Computed values

compound & space group & system & functional & remark & result \\
\hline
cubic IrAs$_{3}$ & Im-3 & - & r2SCAN+SOC & The undoped crystal's own electrons and holes change the coefficient by 10 μV/K or more up to 10¹⁸ per cm³ at 600 K and up to 10¹⁸ at 900 K, and the second set's often at heavier doping and lower temperature too. Those values hang on the gap, and on giving electrons and holes the same relaxation time. r2SCAN usually makes a gap too narrow. HSE06 gives these bands a gap of 0.78 eV & intrinsic thermopower at 300 K 554 uV/K; intrinsic thermopower at 600 K 251 uV/K; intrinsic thermopower at 900 K 162 uV/K \\
tetragonal Mg$_{2}$InBi & P4/mmm & - & r2SCAN+rVV10 & - & mean atomic volume 24.6 Å³ per atom \\
monoclinic Ag$_{2}$TeO$_{3}$ & P2$_{1}$/c & - & r²SCAN & - & per-atom electron population of the occupied Ag(4d) states 9.9; DOS-weighted average of E − E$_{VBM}$ over occupied Ag 4d states -1.98 eV; per-atom electron population of the occupied Te(5s) states 1.3; DOS-weighted average of E − E$_{VBM}$ over occupied Te 5s states -8.81 eV; per-atom electron population of the occupied Te(5p) states 2.0; DOS-weighted average of E − E$_{VBM}$ over occupied Te 5p states -4.76 eV \\
rhombohedral Li$_{2}$NbSbO$_{6}$ & R-3 & constrained to the Li$_{2}$NbBiO$_{6}$ lattice & LDA & - & theoretical bandgap 2.57 eV \\
tetragonal KRh$_{2}$As$_{2}$ & I4/mmm & (101) facet, 11.4-Å-thick slab & MS0 & - & theoretical bandgap 0.00 eV \\
HfZrPd12In2 & I4/mmm & - & HSE & - & mean atomic volume 16.0 Å³ per atom \\
tetragonal RuRhAl$_{2}$ & P4/mmm & - & r²SCAN & - & width of the photon-energy range with hyperbolic dispersion 0.00 eV; avg. Im ε$_{inter}$ for λ from 800 to 2500 nm 17 \\
hexagonal Y$_{3}$Se & P-6m2 & - & r2SCAN+rVV10 & - & density of electronic states at ε$_{F}$ 0.64 per eV per atom \\
Fe(100) covered by hexagonal NbN(10-10) & - & - & r2SCAN+rVV10 & - & work of interfacial separation 2.87 J/m²; shortest nearest-neighbour distance across the interface 2.12 Å; work function of NbN minus that of Fe 1.82 eV \\
Ca$_{3}$SiO(001) covered by TiW(110) [bcc (110)] & - & - & r2SCAN+rVV10 & - & shortest nearest-neighbour distance across the interface 2.52 Å; interfacial dipole shift 2.69 eV \\
orthorhombic Li$_{2}$MnSiSe$_{4}$ & Pmn2$_{1}$ & - & r²SCAN & - & ΔE$_{f}$ -1.00 eV atom⁻¹ \\
trigonal LaY$_{2}$Te$_{3}$ & P-3m1 & - & r2SCAN+rVV10 & - & worst-axis ρ$_{0λ}$ 15.0 ×10⁻¹⁶ Ω m² \\
rhombohedral Ta$_{2}$Nb$_{5}$Co$_{6}$ & R-3m & - & r²SCAN & - & average Bader charge of Ta 0.61 e; average Bader charge of Nb 0.66 e; average Bader charge of Co -0.75 e \\
PtAg7 & Fm-3m & - & r²SCAN & - & plasma energy ħω_p 6.4 eV; rms Fermi velocity √⟨v_F²⟩ 1.14 ×10⁶ m/s; ħω_ln 12 meV; ħω̄_2 14 meV; λ⟨ω²⟩ 18 meV²; phonon energy at 50% of the integrated e-ph coupling strength λ 13 meV \\
orthorhombic LiPr$_{4}$Ge$_{4}$ & Pnma & - & r²SCAN & - & average Bader charge of Li 0.86 e; average Bader charge of Pr 1.39 e; average Bader charge of Ge -1.61 e \\
tetragonal Y$_{2}$Mg$_{17}$Ru$_{4}$ & I-42m & - & r²SCAN & - & plasma energy ħω_p 2.12 eV; rms Fermi velocity ⟨v_F²⟩^(1/2) 2.67 ×10⁵ m/s; ρ$_{0λ}$ product 32.7 ×10⁻¹⁶ Ω m²; smallest principal plasma frequency 1.78 eV; highest plasma frequency ω$_{p}$ in any direction 2.27 eV; ρλ along the most favorable axis 30.4 ×10⁻¹⁶ Ω m² \\
hexagonal CsTa3Si6N12 & P-62m & compare: mixture & RPBE against the same mixture relaxed again & - & RPBE energy relative to the mixture of competing phases 28 meV/atom \\
tetragonal Ti$_{2}$VRh & P4/mmm & - & r²SCAN & metallic, and in good metals electrons carry most of the heat & B/G 2.30; longitudinal elastic wave velocity (v$_{l}$) 6.02 km s⁻¹; transverse sound velocity 3.16 km s⁻¹; average acoustic velocity 3.53 km s⁻¹; Debye temperature (Θ$_{D}$) 426 K; amorphous limit of the lattice thermal conductivity 1.1 W m⁻¹ K⁻¹ \\
Sr2Cd6Sn3 & P-62m & - & r2SCAN+rVV10 & - & ρ$_{calc}$ 6.78 g/cm³; formation energy ΔE$_{cp}$ relative to the most competing phases 8 meV/atom; cohesive energy E$_{c}$ 2.38 eV atom⁻¹; electronic density of states at the Fermi level N(E$_{F}$) 0.23 per eV per atom \\
monoclinic Ba$_{2}$FeTeO$_{6}$ & C2/m & - & HSE & - & high-frequency relative permittivity 3.93; optical index n 1.98; double refraction 0.025; normal-incidence reflectance below the band gap 0.109; electronic polarizability volume 16.9 Å³ per formula unit \\
triclinic Ir$_{4}$Pt$_{6}$Ni$_{2}$CuAu$_{3}$ & P1 & - & MACE-MPA-0 (machine-learned potential) & - & Hill-averaged shear modulus G$_{H}$ 62.77 GPa; VRH-averaged elastic modulus E 172.2 GPa; Poisson's ratio ν$_{H}$ in the Hill approximation 0.372; polycrystalline longitudinal elastic wave velocity v$_{l}$ 4.060 km s⁻¹; polycrystalline transverse sound velocity 1.833 km s⁻¹; Debye temperature derived from elastic moduli 249.2 K \\
tetragonal NbGe$_{5}$ & I4/mcm & - & r²SCAN & - & ρ$_{calc}$ 6.70 g/cm³; formation energy ΔE$_{cp}$ relative to the most competing phases 237 meV/atom; cohesive energy E$_{c}$ 4.23 eV atom⁻¹; electronic density of states at the Fermi level N(E$_{F}$) 0.37 per eV per atom \\
orthorhombic Sr$_{2}$TaO$_{3}$N & Immm & - & r²SCAN & - & B/G 1.71; longitudinal elastic wave velocity (v$_{l}$) 6.23 km s⁻¹; transverse sound velocity 3.57 km s⁻¹; average acoustic velocity 3.97 km s⁻¹; Debye temperature (Θ$_{D}$) 483 K; amorphous limit of the lattice thermal conductivity 1.2 W m⁻¹ K⁻¹ \\
monoclinic Sc$_{3}$Pd$_{2}$Al$_{4}$ & C2/m & - & r²SCAN & metallic, and in good metals electrons carry most of the heat & B/G 1.73; longitudinal elastic wave velocity (v$_{l}$) 6.22 km s⁻¹; transverse sound velocity 3.55 km s⁻¹; average acoustic velocity 3.95 km s⁻¹; Debye temperature (Θ$_{D}$) 451 K; amorphous limit of the lattice thermal conductivity 1.1 W m⁻¹ K⁻¹ \\